Calculated properties

IrMgPtTi (I-4m2) / r²SCAN+SOC / enthalpy of formation: -0.87 eV atom⁻¹